formula	space group	system	method	remark	result
alpha-quartz SiO2	P3221	C on O's site next to a vacancy of O	r2SCAN	C_O–v_O(-1) has rearranged away from the named sites; C_O–v_O(-2) has rearranged away from the named sites	(-1/-2) charge transition level above the VBM 5.46 eV
rhombohedral GeTe	-	As_i	r2SCAN+rVV10 with HSE06 band edges	-	acceptor ionization energy (0/-1) 0.16 eV; (0/-1) charge transition level below the CBM 0.57 eV
tetragonal YNbO4	-	Nb_Y	HSE06	-	(+2/+1) charge transition level above the VBM 3.32 eV; (+2/+1) charge transition level below the CBM 2.13 eV; (+1/0) charge transition level above the VBM 4.10 eV; donor ionization energy (+1/0) 1.36 eV
CaF2	Fm-3m	Na on Ca's site next to interstitial H	HSE06	-	(+1/0) charge transition level above the VBM 0.76 eV; donor ionization energy (+1/0) 8.69 eV; (0/-2) charge transition level above the VBM 6.75 eV; (0/-2) charge transition level below the CBM 2.70 eV
NaBa3TaO6	R-3c	V_Ta	r2SCAN with HSE06 band edges	further charges may be stable	(+2/+1) charge transition level above the VBM 1.22 eV; (+2/+1) charge transition level below the CBM 3.70 eV; (+1/0) charge transition level above the VBM 1.29 eV; donor ionization energy (+1/0) 3.64 eV; acceptor ionization energy (0/-1) 1.58 eV; (0/-1) charge transition level below the CBM 3.34 eV
Y3Au3Bi4	I-43d	Au_i	DD-RSH-CAM	-	(+1/0) charge transition level above the VBM 0.60 eV; donor ionization energy (+1/0) 0.00 eV
beta-Sr2SiO4	P21/c	Fe on Sr's site, site 4e at 0.31 0.16 0.08	r2SCAN with HSE06 band edges	-	(+2/+1) charge transition level above the VBM 1.01 eV; (+2/+1) charge transition level below the CBM 5.33 eV; (+1/0) charge transition level above the VBM 2.10 eV; donor ionization energy (+1/0) 4.24 eV; acceptor ionization energy (0/-1) 4.19 eV; (0/-1) charge transition level below the CBM 2.15 eV
Th2O(PO4)2	Cmce	Cl on O's site, site 4a at 0 0 0	r2SCAN with HSE06 band edges	-	(+1/0) charge transition level above the VBM 5.25 eV; donor ionization energy (+1/0) 1.70 eV; acceptor ionization energy (0/-1) 6.34 eV; (0/-1) charge transition level below the CBM 0.61 eV
CaLu2O4	Pnma	Zr_Lu, crystallographic site 4c, frac. coords. [0.08, 0.25, 0.89]	r2SCAN with HSE06 band edges	further charges may be stable	(+1/0) charge transition level above the VBM 4.72 eV; donor ionization energy (+1/0) 0.62 eV
Mg2CdSe3	Cc	Li_Mg, 4a site at (0, 0.08, 0)	r2SCAN+rVV10 with HSE06 band edges	-	acceptor ionization energy (0/-1) 0.76 eV; (0/-1) charge transition level below the CBM 2.13 eV
MgGa2GeN4	I-42m	Zn on Ga's site	HSE06	further charges may be stable	acceptor ionization energy (0/-1) 0.53 eV; (0/-1) charge transition level below the CBM 2.90 eV
RhSbAs	P21/c	V_As	r2SCAN with HSE06 band edges	-	acceptor ionization energy (0/-1) 0.01 eV; (0/-1) charge transition level below the CBM 0.58 eV
zincospiroffite (Zn2Te3O8)	-	V_Zn	HSE06	-	(+2/0) charge transition level above the VBM 0.96 eV; (+2/0) charge transition level below the CBM 3.79 eV; (0/-2) charge transition level above the VBM 1.52 eV; (0/-2) charge transition level below the CBM 3.23 eV
2H-WS2	P63/mmc	Ta on W's site	r2SCAN+rVV10 with HSE06 band edges	-	acceptor ionization energy (0/-1) 0.10 eV; (0/-1) charge transition level below the CBM 1.56 eV
AlGeO3	P-31m	O vacancy	HSE06	-	(+2/+1) charge transition level above the VBM 1.50 eV; (+2/+1) charge transition level below the CBM 3.54 eV; (+1/0) charge transition level above the VBM 1.75 eV; donor ionization energy (+1/0) 3.29 eV
Na3SmBr6	R-3	Hf_Sm	HSE06	4f levels left out	(+1/0) charge transition level above the VBM 3.92 eV; donor ionization energy (+1/0) 1.67 eV; acceptor ionization energy (0/-1) 5.45 eV; (0/-1) charge transition level below the CBM 0.13 eV
BaGa2Se4	Cccm	K_Ba	DD-RSH-CAM	further charges may be stable	(+1/-1) charge transition level above the VBM 0.43 eV; (+1/-1) charge transition level below the CBM 3.01 eV
high-BaSi2O5	-	F_O, 8f (0.23, 0.01, 0.91)	HSE06	-	(+1/-1) charge transition level above the VBM 4.98 eV; (+1/-1) charge transition level below the CBM 1.59 eV
Ba3ZnNb2O9	P-3m1	Co_Zn	HSE06	-	(+3/+2) charge transition level above the VBM 0.44 eV; (+3/+2) charge transition level below the CBM 3.91 eV; (+2/+1) charge transition level above the VBM 0.63 eV; (+2/+1) charge transition level below the CBM 3.72 eV; (+1/0) charge transition level above the VBM 1.52 eV; donor ionization energy (+1/0) 2.83 eV
2H-WSe2	P63/mmc	V_Se–Mo_W	r2SCAN	-	acceptor ionization energy (0/-1) 0.80 eV
SrZr(PO4)2	P-1	Sr_i	r2SCAN with HSE06 band edges	further charges may be stable	(+2/+1) charge transition level above the VBM 4.88 eV; (+2/+1) charge transition level below the CBM 1.22 eV
4H-SnS2	P63mc	interstitial S	r2SCAN+rVV10 with HSE06 band edges	further charges may be stable	(+4/+3) charge transition level above the VBM 0.61 eV; (+4/+3) charge transition level below the CBM 1.54 eV; (+3/+2) charge transition level above the VBM 0.80 eV; (+3/+2) charge transition level below the CBM 1.35 eV; (+2/0) charge transition level above the VBM 1.13 eV; (+2/0) charge transition level below the CBM 1.02 eV
MgPd2PtO6	Cmmm	V_Pd	r2SCAN with HSE06 band edges	further charges may be stable	(-1/-2) charge transition level above the VBM 0.06 eV; (-1/-2) charge transition level below the CBM 0.43 eV; (-2/-3) charge transition level above the VBM 0.32 eV; (-2/-3) charge transition level below the CBM 0.17 eV; (-3/-4) charge transition level above the VBM 0.45 eV; (-3/-4) charge transition level below the CBM 0.04 eV
Bi12GeO20	I23	Sn_Bi	r2SCAN with HSE06 band edges	-	(+1/-1) charge transition level above the VBM 2.06 eV; (+1/-1) charge transition level below the CBM 1.56 eV